Simulation summary

Compound & Symmetry & Functional & Conventional cell volume (hexagonal axes, Z = 3) [Å³] \\
\hline
MnSnF6 & R-3 & r2SCAN & 347.0 \\